First-principles data

When cubic AcNa3O3 (space group Pm-3m) is calculated with r2SCAN meta-GGA, the energy above hull (E_hull) is 41 meV/atom, the energy of cohesion is 4.32 eV per atom, the D_calc is 4.59 g/cm³ and the ΔEf with SOC is -2.139 eV per atom.

We ran r2SCAN+rVV10 on triclinic SnAg2BaTeSe3 (space group P1) and found that its energy above hull (E_hull) is 27 meV/atom, its energy of cohesion is 3.63 eV per atom, its D_calc is 5.96 g/cm³ and its ΔEf with SOC is -0.793 eV per atom.

When trigonal Re2CoO8 (space group P-3m1) is calculated with r2SCAN+U+rVV10, the energy above hull (E_hull) is 0.0 meV/atom, the D_calc is 5.50 g/cm³ and the ΔEf with SOC is -1.701 eV per atom. Measurements on Re2CoO8 (phase not stated) find a density of 5.33 g/cm³.

When rhombohedral CdMnC2O6 (space group R-3) is calculated with r2SCAN+U, the energy above hull (E_hull) is 0.0 meV/atom and the D_calc is 4.38 g/cm³.

When orthorhombic PaPtNaSe3 (space group Cmcm) is calculated with r2SCAN meta-GGA, the energy above hull (E_hull) is 32 meV/atom, the energy of cohesion is 4.73 eV per atom, the D_calc is 7.93 g/cm³ and the ΔEf with SOC is -1.272 eV per atom.

When trigonal ZrLaSbO6 (space group P312) is calculated with r2SCAN meta-GGA, the energy above hull (E_hull) is 50 meV/atom, the energy of cohesion is 6.16 eV per atom, the D_calc is 5.69 g/cm³ and the ΔEf with SOC is -2.914 eV per atom.

We ran r2SCAN meta-GGA on double perovskite TaScSr2O6 (space group P21/c) and found that its energy above hull (E_hull) is 0.0 meV/atom, its energy of cohesion is 6.76 eV per atom, its D_calc is 6.30 g/cm³ and its ΔEf with SOC is -3.501 eV per atom.

We ran r2SCAN meta-GGA on tetragonal Co2Sr5N4 (space group P4/ncc) and found that its energy above hull (E_hull) is 0.0 meV/atom, its energy of cohesion is 4.10 eV per atom and its D_calc is 4.39 g/cm³.